Calculated properties

Compound & Space group & Method & Result \\
\hline
Bi$_{2}$SSe$_{2}$ & R3m & r2SCAN+D3(BJ) & unit cell volume (hexagonal axes) 420.0 Å³; number of formula units Z 3; volume per atom 28.00 Å³ \\
B1 SrTe & - & PBE & unit cell volume (Z = 4) 304.3 Å³ \\
corundum-type Mn$_{2}$O$_{3}$ & R$\bar{3}$c & MACE-MPA-0 (machine-learned potential) & unit cell volume (hexagonal axes) 327.1 Å³; number of formula units Z 6 \\
Co$_{7}$Au & Fm$\bar{3}$m & MACE-MPA-0 (machine-learned potential) & unit cell volume (Z = 4) 380.2 Å³ \\
Ba$_{3}$Pb$_{5}$S$_{8}$ & P1 & r2SCAN+rVV10 & unit cell volume (16 atoms) 468.6 Å³; volume per atom 29.29 Å³ \\
Ta2VO7 & Cc & r2SCAN+U+rVV10 & unit cell volume 448.4 Å³; number of formula units Z 4; volume per atom 11.21 Å³ \\
GeSc$_{2}$Te$_{4}$ & I$\bar{4}$m2 & PBEsol & unit cell volume 391.5 Å³; number of atoms in the cell 14; volume per atom 27.97 Å³ \\
ScMn$_{2}$ & P6$_{3}$/mmc & LDA & unit cell volume 155.0 Å³; number of atoms in the cell 12; volume per atom 12.92 Å³ \\
PtAs & P$\bar{3}$m1 & r²SCAN & unit cell volume (4 atoms) 77.57 Å³ \\
C30H34N8O8 & P-1 & r2SCAN+rVV10 & unit cell volume 718.4 Å³; number of formula units Z 1 \\
Sr$_{3}$IrC$_{3}$P$_{2}$N & Pm & N12 & unit cell volume (20 atoms) 421.1 Å³ \\
TmSc(BO$_{3}$)$_{2}$ & R$\bar{3}$ & HSE06 & unit cell volume (hexagonal axes, Z = 3) 320.1 Å³; volume per atom 10.67 Å³ \\
NiAl$_{3}$ & I4/mmm & EAM (force field) & unit cell volume (Z = 2) 123.2 Å³ \\
V$_{6}$CuTeSe & P$\bar{6}$ & r²SCAN & unit cell volume 131.5 Å³; number of formula units Z 1 \\
HfTi$_{2}$Al$_{2}$ & P4/mbm & r²SCAN & unit cell volume (Z = 2) 175.7 Å³; volume per atom 17.57 Å³ \\
Co$_{2}$Ni$_{2}$GeSi$_{3}$ & Pm & LDA & unit cell volume 93.09 Å³; number of atoms in the cell 8 \\